Calculated properties

formula  space group  system  theory  result  lab value
zinc blende gallium arsenide  #216  temperature: 300, bands: hse06, carriers: electrons, doping: 18  AMSET (r2SCAN's bands fitted to HSE06's, without spin-orbit coupling)  AMSET electron drift mobility at T = 300 K 6008 cm2/V·s; μe (AMSET, 300 K, second-best axis) 6008 cm2/V·s; polar optical phonon (POP) fraction of intrinsic electron scattering at 300 K 87 %; polar optical phonon scattering rate of electrons in the pure crystal at 300 K 3.7 per ps; n-type mobility μ from AMSET (10¹⁸ carriers/cm³, 300 K) 2938 cm2/V·s; conductivity from AMSET for 10¹⁸ cm⁻³ electron doping at 300 K 471 S/cm  electron mobility = 8800 cm²/(V s) (cubic)
HgTe6  C2  temperature: 300, bands: hse06, carriers: electrons, doping: 19  AMSET without the carriers' screening of phonons (r2SCAN's bands fitted to HSE06's, with spin-orbit coupling)  AMSET electron drift mobility at T = 300 K 109 cm2/V·s; μe (AMSET, 300 K, second-best axis) 116 cm2/V·s; polar optical phonon (POP) fraction of intrinsic electron scattering at 300 K 82 %; polar optical phonon scattering rate of electrons in the pure crystal at 300 K 31.5 per ps; electron mobility at n = 10¹⁹ cm⁻³ and 300 K (AMSET) 97 cm2/V·s; AMSET n-type conductivity at 300 K for n = 10¹⁹ cm⁻³ 155 S/cm  -